## Ga1 Ni3 Sc2 (P6$_{3}$/mmc, #194)
r2SCAN meta-GGA results
4p-projected electron count per Ga site in the occupied bands: 2.8
band center ε_4p − E$_{F}$ of occupied Ga states: -3.23 eV

## C$_{4}$H$_{8}$AsOPS$_{2}$ (P-1, #2)
r²SCAN+rVV10 results
4p-projected electron count per As site in the occupied bands: 2.7
occupied As 4p band center relative to the valence band maximum: -2.63 eV
3p-projected electron count per P site in the occupied bands: 1.9
occupied P 3p band center relative to the valence band maximum: -4.84 eV
2p-projected electron count per O site in the occupied bands: 4.9
occupied O 2p band center relative to the valence band maximum: -2.88 eV